Calculated properties

Task: estimate the r²SCAN result for glassy W0.67B0.33 (remark: a learned potential made the glass).
Answer: ρ 16.4 g cm⁻³

Q: What does r²SCAN+U give for SrNiCoF6 [P-31c, No. 163]?
A: The vibrational free energy F_vib at T = 50 K is 47 meV per atom, the vibrational free energy F_vib at T = 100 K is 44 meV per atom, the vibrational free energy F_vib at T = 200 K is 31 meV per atom, the vibrational free energy F_vib at T = 298 K is 9 meV per atom, the vibrational free energy F_vib at T = 600 K is -100 meV per atom and the vibrational free energy F_vib at T = 1000 K is -302 meV per atom.

Q: What does r²SCAN+rVV10 give for NaAg2AsCl6 [R3, No. 146]?
A: The m_e* (DOS) is 3.0 m_0, the N_C (300 K) is 1.3e+20 per cm³, the CB1–CB2 separation is 0.13 eV, the valence-band hole effective mass is 6.7 m_0, the valence-band density-of-states effective mass is 14 m_0 and the valence-band effective DOS at 300 K is 1.3e+21 per cm³.

Q: What does r²SCAN+rVV10 give for ZnGa2Te4 [I-42m, No. 121] (600 K)?
A: The frequency at 50% cumulative lattice thermal conductivity is 37 cm-1 and the frequency at 90% cumulative lattice thermal conductivity is 71 cm-1.

Q: What does r²SCAN+rVV10 give for PtSe2 [R-3m, No. 166]?
A: The E_exf is 21.1 meV Å⁻², the exfoliation energy is 84 meV per atom and the exfoliation energy E_exf referenced to a more stable stacking sequence is 22.2 meV Å⁻².

Task: estimate the r²SCAN result for MgGe2O5 [P-1, No. 2].
Answer: G 91.2 GPa, E-modulus 229 GPa, transverse contraction ratio 0.26, mass density 5.11 g cm⁻³, inverse volume compressibility 145 GPa and elastic anisotropy (universal index) 0.70

Q: What does r²SCAN give for W2RhZn [Cmme]?
A: The atomic volume is 15 Å³/atom.

Task: estimate the r²SCAN+U+rVV10 shifted to the HSE06 gap result for Li2MoBr6 [R-3, No. 148].
Answer: calculated blueshift of the absorption onset from the bandgap 0.33 eV, energy at which direct absorption first reaches 10 per micrometre 1.57 eV, direct optical absorption coefficient α at λ = 589 nm 8.0 per μm and ideal solar cell efficiency η (thickness L = 0.5 μm, direct absorption) 22.1 %

Task: estimate the HSE06 result for Tl2SeCl4Br2 [I4/mmm, No. 139] ((001)-plane biaxial strain: +1.5%).
Answer: calculated E_gap 2.9 eV

Q: What does r²SCAN + SOC give for Cu2CdSiTe2S2 [Fmm2, No. 42] (remark: The undoped crystal's own electrons and holes change the coefficient by 10 μV/K or more up to 10¹⁸ per cm³ at 600 K and up to 10¹⁹ at 900 K, and the second set's often at heavier doping and lower temperature too. Those values, of which some even have their sign reversed, hang on the gap, and on giving electrons and holes the same relaxation time. r2SCAN usually makes a gap too narrow. HSE06 gives these bands a gap of 1.14 eV)?
A: The intrinsic thermopower at 600 K is -258 uV/K and the intrinsic thermopower at 900 K is -189 uV/K.

Q: What does HSE06 give for Li18Cd11Sn10S38 [P1]?
A: The calculated E_gap is 2.7 eV.

Task: estimate the r²SCAN+U result for Ag2CuMnF8 [I-4m2, No. 119] (remark: has imaginary modes; without LO-TO splitting).
Answer: highest phonon wavenumber at q = 0 (without LO–TO splitting) 589 cm-1

Task: estimate the r²SCAN+rVV10 result for ferroelectric NaNO2 (remark: the highest polar mode's).
Answer: TO phonon frequency at Γ 1367 cm-1

Q: What does r²SCAN, against HSE06's band edges give for a Zn interstitial defect (Zn_i) in PtSi64 [R-3m, No. 166]?
A: The donor ionisation energy (E_C − E_D) is 0.16 eV and the depth of the defect's deepest level from the nearer band edge is 0.16 eV.

Task: estimate the r²SCAN result for LaNi2BiSb [P4/nmm].
Answer: Fermi-level DOS including spin-orbit effects 0.46 per eV per atom

Task: estimate the PBEsol result for ZnAl2O4 spinel [Fd-3m] (+2.4% biaxial strain in the (111) plane).
Answer: conduction-band effective mass 0.33 m_0

Task: estimate the r²SCAN result for CoTa3S6 [P6_322, No. 182].
Answer: G 66.1 GPa, E-modulus 160 GPa, transverse contraction ratio 0.21, mass density 7.60 g cm⁻³, inverse volume compressibility 86.9 GPa and elastic anisotropy (universal index) 0.42

Task: estimate the r²SCAN result for the (20-21) surface of Hf3N [P6_322, No. 182].
Answer: surface energy σ 2.4 J m⁻²

Task: estimate the r²SCAN result for La2NiGa10 [I4/mmm].
Answer: electric field gradient V_zz at La 3.73 ×10²¹ V/m², asymmetry parameter η of the La EFG tensor 0.00, La quadrupolar coupling magnitude 18.6 MHz, highest nuclear quadrupole resonance frequency of lanthanum 3.98 MHz, electric field gradient V_zz at Ni -1.56 ×10²¹ V/m² and asymmetry parameter η of the Ni EFG tensor 0.00

Task: estimate the r²SCAN result for Ca2IrP2 [C2/m, No. 12].
Answer: atomic volume 21 Å³/atom

Q: What does r²SCAN with HSE06 band edges give for C on O's site in Ca3WO6 [P21/c] (site 4e at 0.26 0.73 0.43, in the growth that favours it most)?
A: The formation energy E_f of the defect with charge +4 for a Fermi level at the top of the valence band is -7.45 eV, the formation energy E_f of the defect with charge +3 for a Fermi level at the top of the valence band is -4.24 eV, the formation energy E_f of the defect with charge +1 for a Fermi level at the top of the valence band is 1.44 eV, the formation energy E_f of the defect with charge 0 for a Fermi level at the top of the valence band is 4.63 eV, the formation energy E_f of the defect with charge -1 for a Fermi level at the top of the valence band is 7.86 eV and the formation energy E_f of the defect with charge -2 for a Fermi level at the top of the valence band is 10.85 eV.

Task: estimate the the Bethe-Salpeter equation (on r²SCAN's bands) result for HBO [Pmmn].
Answer: E_b^BSE (lowest singlet exciton) 2.233 eV, ΔE_ST 825.5 meV, first bright exciton's oscillator strength in its most strongly absorbed polarisation 3.0 per nm³, total oscillator strength of the first bright excitonic transition 1.01 per nm³, energy difference ΔE between the first non-dark singlet state and the lowest singlet state 0.000 meV and energy separation from S_1 to the first bright excitonic state 0.000 meV

Q: What does r²SCAN with HSE06 band edges give for the Ga vacancy (V_Ga) in Ga2SiS [I-42d, No. 122] (in the growth regime where the defect forms most readily) (remark: further charges may be stable)?
A: The formation energy E_f of the defect with charge +1 for a Fermi level at the top of the valence band is 1.71 eV, the formation energy E_f of the defect with charge -1 for a Fermi level at the top of the valence band is 2.60 eV, the formation energy E_f of the defect with charge -2 for a Fermi level at the top of the valence band is 4.38 eV and the formation energy E_f of the defect with charge -3 for a Fermi level at the top of the valence band is 6.31 eV.

Q: What does r²SCAN + SOC give for holes in Ba2PN3 [P-1, No. 2]?
A: The peak relaxation-time-normalized power factor at 300 K is 17 ×10¹⁰ W/(m K² s), the peak relaxation-time-normalized power factor at 600 K is 23 ×10¹⁰ W/(m K² s) and the peak relaxation-time-normalized power factor at 900 K is 22 ×10¹⁰ W/(m K² s).

Task: estimate the r²SCAN result for AgCuPtO4 [C2/m, No. 12] (300 K).
Answer: frequency at 50% cumulative lattice thermal conductivity 54 cm-1 and frequency at 90% cumulative lattice thermal conductivity 201 cm-1

Q: What does r²SCAN give for the (10-11) surface of ScNi5 [P6/mmm, No. 191]?
A: The surface energy σ is 2.2 J m⁻².

Task: estimate the PBEsol result for Rh2PdZn3 [P4/mmm, No. 123] ((100)-plane biaxial strain: +0.5%).
Answer: electronic density of states near the Fermi level (within about 0.2 eV) 0.421 states/eV per atom, ΔE vs. the undeformed cell 0.430 meV per atom and mean in-plane stress σ_∥ (positive = tensile) 1.016 GPa

Q: What does r²SCAN give for Ca2P2O7·2H2O [P-1, No. 2]?
A: The electron Fröhlich coupling constant is 2.75, the electron polaron binding energy is 184 meV, the electron effective mass including polaronic renormalisation is 0.95 m_0, the Fröhlich electron-phonon coupling parameter for holes is 11.1 and the effective LO phonon energy ħω_LO is 64 meV.

Q: What does r²SCAN with HSE06 band edges give for the O vacancy (V_O) in Sn5W8O22 [P6_3/m, No. 176] (Wyckoff position 2a (0, 0, 0.25))?
A: The transition level ε(+1/+2) measured from the VBM is 1.04 eV, the transition level ε(+1/+2) measured down from the CBM is 1.31 eV, the transition level ε(0/+1) measured from the VBM is 1.35 eV and the transition level ε(0/+1) measured down from the CBM is 1.01 eV.

Q: What does r²SCAN+rVV10 give for Lu2Se2S [Fddd, No. 70]?
A: The bulk modulus K is 53 GPa.

Task: estimate the HSE06 result for a substitutional Hf impurity at the Zr site (Hf_Zr) in Zr–Al–O glass (18.2 at.% Zr, 18.2 at.% Al and 63.6 at.% O) (remark: this method failed its lab check; a learned potential made the glass; the carrier often lies away from the defect).
Answer: standard deviation over sites of the +1/0 transition level above the valence band edge 0.29 eV and standard deviation over sites of the 0/-1 transition level above the valence band edge 0.15 eV

Q: What does r²SCAN give for La2Pt2Ga [C2/c, No. 15]?
A: The bare Drude plasma energy is 2.62 eV, the lowest bare plasma energy over all polarisations is 2.45 eV, the lowest plasmon energy ħω_pl is 12.40 eV, the localized surface plasmon resonance quality factor −ε_1/ε_2 at 633 nm is 0.32, the α_s (opaque sample) is 42 % and the visible transmittance T_vis at a film thickness of 10 nm is 30 %.